First-principles data

At the PET-OMAD-S+D3(BJ) (machine-learned potential) level, BaCsSb [P6₃/mmc] shows a C44 of 22.55 GPa, a highest Γ-point phonon frequency of the simulation cell of 110.4 cm⁻¹, a VRH Poisson's ratio of 0.167, a longitudinal acoustic velocity (polycrystalline average) of 2.998 km/s, a polycrystalline transverse sound velocity of 1.897 km/s and an elastic-constant Debye temperature TD of 185.0 K.
According to r²SCAN, Ga₃CoY₂ [Cm] has an E_f of -0.58 eV per atom.
According to r²SCAN, Nb₅ZrBa₃O₁₂ [P4/nmm] has an average Bader volume of Ba of 22.0 Å³, an average Bader volume of Zr of 10.2 Å³, an average Bader volume of Nb of 11.9 Å³ and an average Bader volume of O of 12.7 Å³.
According to r²SCAN with spin–orbit coupling, hole carriers in Li₂B₄O₇ [I4₁cd] (remark: The holes are so heavy that they may hop rather than move in bands, which the calculation assumes) has a Seebeck coefficient S at T = 600 K and doping concentration 1e+18 cm⁻³ of 797 uV/K, a Seebeck coefficient S at T = 600 K and doping concentration 1e+19 cm⁻³ of 599 uV/K, a Seebeck coefficient S at T = 600 K and doping concentration 1e+20 cm⁻³ of 400 uV/K and a Seebeck coefficient S at T = 600 K and doping concentration 1e+21 cm⁻³ of 197 uV/K.